First-principles data

When MgBeO$_2$ (R-3m) is calculated with r2SCAN, the density is 2.56 g/cm³, the energy above competing phases is 352 meV/atom and the cohesive energy is 5.42 eV/atom. We ran r²SCAN+rVV10 on AgMgSiTe3 (P-31m, No. 162) and found that its density is 5.50 g/cm³ and its cohesive energy is 3.26 eV/atom. We ran r²SCAN+rVV10 on Nb$_2$MoO$_8$ (Cmm2) (non-spin-polarized) and found that its density is 5.19 g/cm³ and its cohesive energy is 6.48 eV/atom. When glassy 68.9SiO$_2$-20TiO$_2$-8.3B$_2$O$_3$-2.8Al$_2$O$_3$ (mol%) is calculated with r²SCAN+rVV10 (remark: a learned potential made the glass), the density is 2.449 g/cm³, the Young's modulus is 61.2 GPa, the mean coordination of the cations is 3.95, the mean bond length is 1.642 Å and the formation energy is -2.96 eV/atom. When zircon-type TbCrO$_4$ is calculated with r²SCAN+U, the density is 5.73 g/cm³ and the energy above competing phases is -13 meV/atom. When Y$_5$C (P-6m2) is calculated with r2SCAN, the density is 4.47 g/cm³, the energy above competing phases is 193 meV/atom, the cohesive energy is 4.72 eV/atom and the states at Fermi level is 0.44 per eV per atom. When Zn11Fe6Ti6O32 (R32) is calculated with r²SCAN+U, the density is 5.13 g/cm³ and the energy above competing phases is 9 meV/atom. We ran r²SCAN+rVV10 on glassy Ge$_{32}$S$_{39}$Te$_{29}$ (remark: a learned potential made the glass) and found that its density is 4.022 g/cm³, its Young's modulus is 20.720 GPa, its mean coordination is 2.637, its mean bond length is 2.405 Å and its formation energy is -0.146 eV/atom. When MgCN$_2$ (P6$_3$/mmc) is calculated with r²SCAN+rVV10, the density is 2.48 g/cm³, the energy above competing phases is -323 meV/atom and the cohesive energy is 5.57 eV/atom. When SrMnSb$_2$ (P4/nmm) is calculated with r²SCAN+rVV10, the density is 5.75 g/cm³, the energy above competing phases is 6 meV/atom, the cohesive energy is 3.51 eV/atom and the states at Fermi level is 0.15 per eV per atom. When amorphous Zr53W32Y15 is calculated with r2SCAN (remark: a learned potential made the glass), the density is 9.026 g/cm³, the mean coordination is 12.361, the mean bond length is 3.157 Å and the formation energy is 0.271 eV/atom. We ran r2SCAN on HfVMn$_4$ (R3m) and found that its density is 8.37 g/cm³. We ran r2SCAN on Pd$_3$CdB (Pm-3m) and found that its density is 10.04 g/cm³, its cohesive energy is 4.24 eV/atom and its states at Fermi level is 0.585 per eV per atom. We ran r2SCAN on MgSiAs$_2$ (P-42c) and found that its density is 3.59 g/cm³, its energy above competing phases is 53 meV/atom and its cohesive energy is 3.40 eV/atom. We ran revTPSS on Mn$_2$Ni$_6$GaGe (R-3m) and found that its density is 9.07 g/cm³ and its states at Fermi level is 0.78 per eV per atom. We ran r²SCAN+rVV10 on glassy Si$_{0.69}$Al$_{0.31}$O$_{1.165}$N$_{0.453}$ (remark: a learned potential made the glass) and found that its density is 2.715 g/cm³, its Young's modulus is 128.344 GPa, its mean coordination of the cations is 4.056, its mean bond length is 1.712 Å and its formation energy is -2.419 eV/atom.